r2SCAN meta-GGA gives Sr2YAlO5 (space group P4/mmm) a total magnetic moment of 0.00 μB per formula unit.
r²SCAN+U predicts that CaMnAlO4 (space group Pc, no. 7) has a magnetic moment of 0.00 μB per formula unit.
r2SCAN meta-GGA predicts that SrRhCu4 (space group Cmmm, no. 65) has a total spin moment of 0.00 μB/formula unit.
r2SCAN meta-GGA gives Ti5In2Sb (space group I4/mmm) a total magnetic moment per formula unit of 0.00 μB.
DFT (PBE) gives TlNaNiF4 (space group I4mm) (remark: another spin order may be lower) a magnetic moment of 2.00 μB/formula unit.
r²SCANh predicts that cubic indium germanate has a total spin moment per formula unit of 0.00 μB.
r2SCAN meta-GGA gives KNiPd4As3 (space group Cmcm) a total spin moment per formula unit of 0.00 μB.
r2SCAN meta-GGA gives GdLuSc2Al4 (space group P4/mmm, no. 123) a magnetic moment of 7.2 μB/formula unit.
r2SCAN meta-GGA gives hexagonal YGaO3 (space group P63cm) a magnetic moment of 0.00 μB/formula unit.
r2SCAN meta-GGA gives LiSmSe2 (space group I41/amd) (remark: 4f moments left out) a magnetic moment of 0.00 μB/formula unit.
r2SCAN meta-GGA predicts that Cu4Ti3O8 (space group R-3m, no. 166) has a net moment of 0.00 μB/formula unit.
r2SCAN meta-GGA predicts that BaCaCoWO6 (space group F-43m, no. 216) (remark: another spin order may be lower) has a magnetic moment of 3.0 μB/formula unit.